Calculations on Mg on Cu's site in LaCuHf2N4 in Cmcm with r2SCAN with HSE06 band edges (remark: further charges may be stable) yield an ε(+1/0) − E<sub>v</sub> of 1.00 eV and an E<sub>c</sub> − ε(+1/0) of 0.00 eV.
Calculations on Co<sub>3</sub>Sn<sub>2</sub>Sb in P4/mmm with PET-OMat-S (machine-learned potential) yield a cell volume per atom of 16 Å^3/atom.